First-principles data

BaPtSn [P-6m2, no. 187]
functional: WC
theoretical energy band gap: 0.00 eV

SrMg3SiN4 [I41/a, no. 88], at the r²SCAN equilibrium geometry
functional: B3LYP
theoretical energy band gap: 4.32 eV
experiment: band gap = 3.9 eV (approximate)